First-principles data

Sm-type lithium | BLYP | volume of the conventional unit cell (hexagonal axes) 175.7 Å³ | number of atoms in the cell 9
rubidium lithium molybdate [Cc, monoclinic] | r²SCAN | unit cell volume 516.0 Å³ | number of atoms in the cell 28
Li₄CuAlSi₂ [P4̄m2, tetragonal] | r²SCAN | cell volume 106.4 Å³ | number of formula units Z 1
Cs₃ReO₄ [Imm2, orthorhombic] | MACE-MPA-0+D3(BJ) (machine-learned potential) | volume of the conventional unit cell 396.1 Å³ | number of formula units Z 2
MnHg₂Ge₂ [Fmmm, orthorhombic] | MACE-MPA-0 (machine-learned potential) (remark: not the ground state) | unit cell volume (Z = 4) 414.3 Å³
Bi2GeO5 [C2/m] | r²SCAN | unit cell volume (Z = 4) 452.5 Å³
Bi3Fe2NiS8 [R3m] | GGA-PBE (remark: doubtful) | conventional cell volume (hexagonal axes, 42 atoms) 934.7 Å³
PtCu₂Al [F4̄3m, cubic] | HSE | unit cell volume 212.1 Å³ | number of atoms in the cell 16
Pt₂NiPdSi₂ [P4̄m2, tetragonal] | r²SCAN | conventional cell volume 81.52 Å³ | number of formula units Z 1
FeB-type hafnium monosilicide [Pnma, orthorhombic] | PET-OMat-S (machine-learned potential) | cell volume V (8 atoms) 137.4 Å³
tantalum dioxide [P2₁/c, monoclinic] | HSE | conventional cell volume (Z = 4) 139.9 Å³
CdI2-type iron(II) bromide [P3̄m1, trigonal] | rev-vdW-DF2 | volume of the conventional unit cell 72.64 Å³ | number of atoms in the cell 3 | volume per atom 24.21 Å³